Simulation summary

Q: What does DFT (r2SCAN) give for B2InY2 (Cmmm, No. 65)?
A: The calculated E_g is 0.0 eV.

Task: estimate the DFT (PBEsol) result for ordered Cd0.5Zn0.5S0.75Se0.25 (R3m, No. 160).
Answer: lowest optical phonon frequency at Γ (imaginary shown as negative) 35.04 cm⁻¹

Task: estimate the r2SCAN+rVV10 shifted to the HSE06 gap result for C12H8N2O4S (C2/c, No. 15).
Answer: refractive index n at 36° from [100] (λ = 589 nm) 1.71, index of refraction along b at a wavelength of 589 nm 2.20 and principal index of refraction at λ = 589 nm with vibration direction 45° from c 2.70

Task: estimate the DFT (r2SCAN) result for ordered MgSiSb0.5P0.5As (C2, No. 5).
Answer: atomic volume 24 A^3/atom

Q: What does r2SCAN+D3(BJ) give for bismuthinite (Bi2S3) (Pnma, No. 62) (under +3.6% shear between [010] and [100]) (remark: without LO-TO splitting)?
A: The maximum zone-center phonon frequency (no LO-TO splitting) is 307 cm⁻¹.

Task: estimate the PET-OMAD-S (machine-learned potential) result for LuO8Si2Ta (I-4m2, No. 119).
Answer: polycrystalline shear modulus in the Voigt-Reuss-Hill approximation 97.31 GPa, Young's modulus (Voigt–Reuss–Hill average) 254.0 GPa, C11 395.3 GPa, C12 77.14 GPa, C13 140.6 GPa and C33 467.8 GPa

Task: estimate the GW (G0W0 from r2SCAN) result for ordered Ag2ZnSn0.5Si0.5O4 (P1, No. 1) (under biaxial strain of -2.4% in the (100) plane).
Answer: calculated E_g 1.5 eV

Q: What does DFT (PBEsol) give for GaBP2 (P-4m2) (-1.6% uniaxial strain along [100])?
A: The atomic volume is 15 A^3/atom.

Q: What does r2SCAN with HSE06 band edges give for F on Se's site in Cu3Ga3SiSe8 (P-4) (site 4h at 0.25 0.25 0.39, in the growth that favours it most)?
A: The defect formation energy at mid-gap is 1.56 eV.

Task: estimate the DFT-LDA result for K2NaLiTeSe (I212121).
Answer: calculated E_g 2.3 eV

Task: estimate the GW (G0W0 from r2SCAN) result for AgGaMg2S4 (I-42m, No. 121).
Answer: calculated minimum direct energy gap 3.81 eV, quasiparticle weight at the valence band maximum 0.77, quasiparticle renormalization factor Z at the CBM 0.81, calculated band gap with SOC 3.70 eV and calculated minimum direct band gap with spin-orbit coupling 3.80 eV

Q: What does r2SCAN+rVV10 give for La2SeCl2 (R-3m)?
A: The lanthanum electric field gradient (V_zz) is 1.14 ×10²¹ V/m², the EFG asymmetry parameter η at the La site is 0.00, the magnitude of C_Q(La) is 5.69 MHz, the highest La NQR frequency is 1.22 MHz, the selenium electric field gradient (V_zz) is 1.60 ×10²¹ V/m² and the EFG asymmetry parameter η at the Se site is 0.00.

Task: estimate the r2SCAN with HSE06 band edges result for an O(N) center in N12OP6Zn4 (I-43m, No. 217).
Answer: free-to-bound emission linewidth at room temperature (hole capture in charge state 0) 0.65 eV

Task: estimate the rMGGAC result for the (100) surface of AgBr2I (C2/m, No. 12) (7.4 Å thick).
Answer: surface ionization energy 6.1 eV

Task: estimate the DFT (r2SCAN) result for Fe7Ge4 (Cmcm, No. 63).
Answer: D(E_F) 0.54 per eV per atom

Task: estimate the DFT (PBEsol) result for TiCu3In2 (P4/mmm).
Answer: lowest optical phonon frequency at Γ (imaginary shown as negative) 69.67 cm⁻¹